Simulation summary

When ordered Mg$_{0.125}$Zn$_{0.875}$O in Cm (-0.8% biaxial strain in the (100) plane) is calculated with HSE06@PBE, the computed band gap is 2.85 eV. We ran r²SCAN on F$_3$KPd in Pm$\bar{3}$m and found that its computed band gap is 1.84 eV. When N$_4$Pr$_2$Pu in Pbam is calculated with r2SCAN shifted to the HSE06 gap (remark: 4f levels left out), the onset of direct absorption at 10 per μm is 1.91 eV and the efficiency of an ideal solar cell 0.5 μm thick by direct absorption is 24.1 %. We ran r2SCAN+rVV10 on SrO-doped SiO$_2$ glass (10 mol% SrO) (remark: a learned potential made the glass) and found that its harmonic heat capacity (100 K) is 0.258 J/(g K), its harmonic heat capacity (150 K) is 0.393 J/(g K), its harmonic heat capacity (200 K) is 0.507 J/(g K), its harmonic heat capacity (250 K) is 0.601 J/(g K), its harmonic heat capacity (300 K) is 0.681 J/(g K) and its harmonic heat capacity (400 K) is 0.803 J/(g K). When conduction-band electrons in O$_6$Pb$_2$SbTm in R$\bar{3}$ is calculated with r2SCAN + spin-orbit coupling, the Seebeck coefficient at 300 K (doping 1e+18 per cm³) is -498 μV/K, the Seebeck coefficient at 300 K (doping 1e+19 per cm³) is -303 μV/K, the Seebeck coefficient at 300 K (doping 1e+20 per cm³) is -128 μV/K and the Seebeck coefficient at 300 K (doping 1e+21 per cm³) is -34 μV/K. When ordered Sr$_{0.75}$Ca$_{0.25}$O in Pm$\bar{3}$m is calculated with PBE0 (remark: without LO-TO splitting), the highest zone-center phonon frequency is 351 cm-1. We ran r2SCAN with HSE06 band edges on a Sc interstitial in orthorhombic perovskite lanthanum scandate and found that its zero phonon line (hole capture at charge +2) is 4.27 eV. When AsSc$_3$ in Pnma is calculated with r²SCAN, the permittivity at 633 nm (ε1) is -0.01 and the permittivity at 633 nm (ε2) is 15. We ran HSE on calcium squarate in I4$_1$/amd and found that its computed band gap is 5.43 eV. When AlFO$_4$S in C2/c is calculated with r²SCAN (remark: without LO-TO splitting), the highest zone-center phonon frequency is 1235 cm-1. We ran r2SCAN + spin-orbit coupling on valence-band holes in O$_3$TaZn in P$\bar{1}$ and found that its highest power factor over relaxation time (300 K) is 11 ×10¹⁰ W/(m K² s), its highest power factor over relaxation time (600 K) is 24 ×10¹⁰ W/(m K² s) and its highest power factor over relaxation time (900 K) is 39 ×10¹⁰ W/(m K² s). When Ir$_2$MoV in P4/mmm is calculated with r²SCAN, the colour CIELAB (L*) is 83, the colour CIELAB (a*) is -2, the colour CIELAB (b*) is 0.00 and the colour CIELAB (C*) is 2.